DFT results

Formula  Space group  Functional  Plasma frequency ωp [eV]  Square root of the mean-square Fermi velocity [×10⁵ m/s]  Resistivity–mean free path product (ρλ) [×10⁻¹⁶ Ω m²]  ħω_p,min [eV]  ħω_p (max) [eV]  Resistivity–mean free path product along the best axis [×10⁻¹⁶ Ω m²]
BiP₂S₃Y₆  C2/m  r2SCAN  3.56  5.99  24.4  2.71  4.16  18.7
Ca₂IrZn  Amm2  r2SCAN  3.72  5.71  20.9  2.86  4.71  13.9
C₂CrNb₄S₄  P2/m  r2SCAN  2.84  3.51  22.9  2.13  3.23  18.7
As₄Nb₅  I4/m  r2SCAN  2.39  3.48  31.8  2.00  3.02  20.8
Al₅MgNi₆  Immm  r2SCAN  6.26  6.46  8.42  6.01  6.41  8.06
Au₃Ga₂Sr  C2/m  r2SCAN  3.70  5.63  21.6  2.89  4.47  14.6
MgNiPt₂Ti₂Zn₂  P4̄m2  r2SCAN  1.45  2.10  51.8  1.30  1.52  47.8
AgGa₂Sr  R3̄m  r2SCAN  4.75  6.88  17.6  2.56  5.53  13.8